Within HSE06, the rhombohedral YZrP₂(101̄0) surface (R3̄m) (5.5 Å slab) is found to have a work function φ of 3.9 eV. the orthorhombic SrAu₂(101) surface (Imma) (2 Au termination above Sr) was studied in r²SCAN, where its work function φ equals 4.3 eV. Within r²SCAN, the (201) surface of B20 CoGe (P213) (no spin) is found to have a work function φ of 4.7 eV. The (0001) surface of SrPt2Al (R-3m) (ending in half a plane of Al over Sr) was studied in r²SCAN, where its work function φ equals 2.4 eV. Within r²SCAN, the orthorhombic LiSiB₆(010) surface (Imma) is found to have a work function φ of 3.8 eV. Within r²SCAN, the (001) surface of LaNiGa (P21/c) (ending in Ni over LaGa) is found to have a work function φ of 3.6 eV. The (103) surface of Ta3Re (P4/mmm) was studied in r²SCAN, where its work function φ equals 4.4 eV. Within optB88-vdW, the cubic Ca₃Ir₄Sn₄(100) surface (I4̄3m) (8.0 Å slab) is found to have a work function φ of 4.4 eV. The (001) surface of CaCrOTe2 (C2/m) (ending in Te over Ca) was studied in r²SCAN, where its work function φ equals 4.8 eV. Within r²SCAN, the orthorhombic Nd₃GeS₂(105) surface (Immm) is found to have a work function φ of 2.8 eV. Within r²SCAN, the monoclinic Fe₃Rh₄(001) surface (C2/m) is found to have a work function φ of 4.2 eV. The (001) surface of CaLaSb4 (Cmmm) (ending in half a plane of Ca over 2 Sb) was studied in r2SCAN+rVV10, where its work function φ equals 3.5 eV. the quadruple perovskite LaCu₃Ru₄O₁₂(211) surface (O termination above LaRu (out of LaCuRu₂), O, O and O) was studied in r²SCAN, where its work function φ equals 4.2 eV. the tetragonal ScZr₂In(100) surface (I4/mmm) was studied in r²SCAN, where its work function φ equals 3.6 eV. The (21-30) surface of ZrZnPb (P63/mmc) was studied in r²SCAN, where its work function φ equals 4.1 eV. Within r²SCAN, the cubic Mg₃MnNi₂(111) surface (Fd3̄m) (Mn termination above 3 Mg) is found to have a work function φ of 3.5 eV. Within PBEsol, the (11-20) surface of IrCo2AgAl4 (R-3m) (8.4 Å film) is found to have a work function φ of 4.9 eV. Within r²SCAN, the tetragonal Mn₇ZnN₂(001) surface (P4/mmm) (MnZn termination above Mn₂N) is found to have a work function φ of 4.1 eV. the tetragonal YCr₄Al₈(110) surface (I4/mmm) (half a layer of Cr termination above 2 Al) was studied in r²SCAN, where its work function φ equals 4.3 eV. the orthorhombic Sc₆Pt₅Ag(123) surface (Immm) was studied in r²SCAN, where its work function φ equals 3.6 eV. Within r²SCAN, the (111) surface of HfNb2Mo (Fm-3m) is found to have a work function φ of 3.5 eV. Experiment gives VN (Fm-3m) a work function of 2.75 eV (thermionic emission). Within r²SCAN, the hexagonal vanadium mononitride(101̄1) surface (P6₃/mmc) is found to have a work function φ of 4.3 eV. Within r²SCAN, the cubic La₃Ga(100) surface (Pm3̄m) (LaGa termination above 2 La) is found to have a work function φ of 2.4 eV. the hexagonal CoIn₆Bi₂(101̄0) surface (P6̄2m) (20.7 Å slab) was studied in vdW-DF3-opt1, where its work function φ equals 4.4 eV.